Calculated properties

Rb$_{2}$GeS$_{3}$ [No. 12] by r2SCAN meta-GGA → net moment per formula unit 0.00 μB